* Mn2Pt6Zn (space group #136): DFT-r2SCAN ΔE_f -0.52 eV per atom
* Fe3Mg2P (space group #166): DFT-r2SCAN ΔE_f -0.16 eV per atom
* AlCsP2SSe6 (space group #5): r²SCAN+rVV10 ΔE_f -0.59 eV per atom
* YNiGaAl3 (space group Cmcm): DFT-r2SCAN ΔE_f -0.60 eV per atom